Simulation summary

Nb3Rh [P4/mmm]
functional: HSE06
remark: doubtful: it includes the strain energy of another functional's geometry
E_f: -0.31 eV/atom

CrAsO4 [I4_1md, No. 109]
functional: r2SCAN+U
bulk/shear modulus ratio: 1.83
longitudinal wave speed c_L: 8.37 km s⁻¹
transverse sound velocity: 4.71 km s⁻¹
average elastic wave velocity v_m: 5.24 km s⁻¹
Debye temperature: 734 K
minimum phonon thermal conductivity: 2.2 W m-1 K-1